- ordered TaW₀.₅Mo₀.₅ in No. 99, (110) slab, 6.8 Å thick: DFT-PBEsol surface energy γ 3.15 J/m^2
- NH₄LuP₂O₇ in No. 14: DFT-HSE06 calculated minimum vertical gap between the valence and conduction bands 7.00 eV, calculated Eg^SOC 6.90 eV
- Gd₂TeSe₂ in No. 71: r²SCAN+rVV10 principal EFG component Vzz at the Gd site 1.74 ×10²¹ V/m², ηQ(Gd) 0.62, absolute value of the nuclear quadrupole coupling constant of gadolinium 53.4 MHz, highest zero-field quadrupole resonance frequency of the Gd nuclei 28.3 MHz, principal EFG component Vzz at the Te site -6.51 ×10²¹ V/m², ηQ(Te) 0.66
- K₂Sc₂PuS₆ in No. 12: r²SCAN+rVV10 fully spin-polarised energy range at the top of the valence band 0.60 eV, onset of opposite-spin states above the bottom of the conduction band 1.01 eV